| Formula | Space group | Method | Cell volume [Å³] | Number of formula units Z |
|---|---|---|---|---|
| tetragonal Na2CdSnS4 | I-4 | r2SCAN meta-GGA | 427.5 | 2 |